Computed values

compound  symmetry  system  theory  remark  result
wurtzite CdS  -  -  GGA-PBE  -  lowest optical phonon at the zone centre (negative if imaginary) 43.74 cm⁻¹
CeHg2O2F4  P-3m1  -  r2SCAN+rVV10  -  volume 13.8 Å³ per atom
Mg3ZnO4  Cm  -  GGA-PBEsol  -  volume 11.9 Å³ per atom
HfSnTiN3  I4mm  -  PET-OMat-S (machine-learned potential)  -  bulk modulus 149 GPa
RbKSmNbO$_{5}$  P4/nmm  -  r²SCAN  4f levels left out  theoretical band gap 4.00 eV
wurtzite InN  -  +1.2% biaxial strain parallel to (0001)  GGA-PBEsol  -  strain normal to the (0001) plane -0.978 %
hexagonal Cs$_{2}$AgCrCl$_{6}$  -  -  GGA-PBE  -  formation energy -1.43 eV per atom
RbScTe2  R-3m  -  r²SCAN  -  electronic permittivity 6.97